| formula | symmetry | method | remark | result |
|---|---|---|---|---|
| Ba3 Ir2 Mg1 O9 | P-3m1, No. 164 | DFT-r2SCAN | - | magnitude of ms(Ir) with SOC 0.71 μB |
| N1 Y1 Zr4 | C2/c, No. 15 | DFT-r2SCAN | - | crystallographic density Dx 6.06 g cm⁻³; E_hull (compound itself excluded from the hull) 72 meV/atom; atomisation energy per atom 5.89 eV atom⁻¹; electronic density of states at the Fermi level N(EF) 0.92 per eV per atom |
| Br6 Ca1 Rb4 | R-3c, No. 167 | DFT-HSE06 | - | computed minimum direct band gap 5.54 eV; computed SOC-corrected band gap 5.37 eV; computed lowest direct energy gap with spin–orbit effects 5.37 eV |
| Ba2YO3Br | P4/nmm | DFT-r2SCAN | has imaginary modes; without LO-TO splitting | highest optical phonon frequency at Γ 576 cm-1 |